First-principles data

With DFT (PBEsol), we obtain for Ca$_{2}$AuSb (Fm$\bar{3}$m) a cell volume of 404.0 Å³ and a number of atoms in the cell of 16.
With optB86b-vdW, we obtain for Rb4O (Pbam) a conventional cell volume of 504.0 Å³ and a number of formula units Z of 2.
Calculations on PtLi$_{7}$ (Fm$\bar{3}$m) with r2SCAN meta-GGA yield a cell volume V (32 atoms) of 495.0 Å³.
With PET-OMAD-S (machine-learned potential), we obtain for Au$_{3}$Ag$_{2}$In (P$\bar{6}$m2) a unit cell volume (Z = 1) of 106.1 Å³.
With r2SCAN meta-GGA, we obtain for SnWO3F2 (P1) a unit cell volume of 109.4 Å³ and a number of atoms in the cell of 7.
With r2SCAN meta-GGA, we obtain for Ir$_{5}$Be$_{3}$Si$_{2}$ (I4/m) a cell volume of 463.2 Å³, a number of atoms in the cell of 40 and a volume per atom of 11.58 Å³.
With DFT (PBEsol), we obtain for Mg$_{7}$Se$_{6}$Te (R3m) a volume of the unit cell (hexagonal axes, Z = 3) of 1138 Å³.
Calculations on NbCuSiSb (P1) with r2SCAN+rVV10 yield a conventional cell volume (Z = 20) of 1475 Å³.
Calculations on Ta3TiCN3 (P4mm) with r2SCAN meta-GGA yield a conventional cell volume (8 atoms) of 84.07 Å³.
With r2SCAN meta-GGA, we obtain for Tl$_{2}$Si$_{3}$O$_{7}$ (P$\bar{4}$2$_{1}$m) a cell volume V of 358.8 Å³, a number of atoms in the cell of 24 and a volume per atom of 14.95 Å³.
Calculations on Hf$_{2}$CuAl$_{3}$ (P6$_{3}$/mmc) with r2SCAN meta-GGA yield a unit cell volume of 196.9 Å³ and a number of atoms in the cell of 12.
Calculations on HfPdAl$_{2}$ (P4/mmm) with HISS yield a unit cell volume of 66.02 Å³ and a number of formula units Z of 1.
Calculations on BaCaGaF$_{7}$ (P2/c) with r2SCAN meta-GGA yield a cell volume V (Z = 4) of 556.0 Å³.
Calculations on SrAg2Sn2 (P4/nmm) with DFT-LDA yield a volume of the conventional unit cell (Z = 2) of 237.6 Å³ and a volume per atom of 23.76 Å³.
With SCAN+rVV10, we obtain for LuNi$_{2}$P$_{2}$ (P$\bar{3}$m1) a cell volume V of 73.89 Å³ and a number of formula units Z of 1.
With DFT (PBEsol), we obtain for Li2MgBi (P4/mmm) a volume of the conventional unit cell of 83.83 Å³ and a number of formula units Z of 1.
Calculations on PdNi$_{3}$GeSi$_{3}$ (Pm) with SevenNet-l3i5 (machine-learned potential) yield a cell volume (Z = 1) of 106.2 Å³.
With DFT (PBE), we obtain for HfZr3S8 (R-3m) a volume of the unit cell (hexagonal axes) of 733.0 Å³ and a number of formula units Z of 3.
Calculations on Zr6CuSn (Pm-3) with PET-OMAD-S (machine-learned potential) yield a cell volume V of 163.5 Å³ and a number of formula units Z of 1.
Calculations on K$_{3}$Cu(CN)$_{4}$ (R3c) with r2SCAN meta-GGA yield a volume of the conventional unit cell (hexagonal axes, 72 atoms) of 1372 Å³.
Calculations on UHfZr2N4 (R3m) with r2SCAN meta-GGA yield a unit cell volume (hexagonal axes, Z = 3) of 301.4 Å³.
With DFT (PBE), we obtain for RuO$_{2}$ (I4$_{1}$/amd) a conventional cell volume of 148.6 Å³ and a number of atoms in the cell of 12.
With r2SCAN meta-GGA, we obtain for MoRu2Cu (Cmcm) a volume of the unit cell of 216.2 Å³, a number of atoms in the cell of 16 and a volume per atom of 13.51 Å³.
With r2SCAN meta-GGA, we obtain for NaAgGeS$_{3}$ (P2$_{1}$) a volume of the conventional unit cell of 283.9 Å³, a number of formula units Z of 2 and a volume per atom of 23.66 Å³.